Computed values

According to DD-r²SCANH with spin-orbit coupling, LiSbSi2O6 (#15) has a calculated energy band gap of 6.2 eV.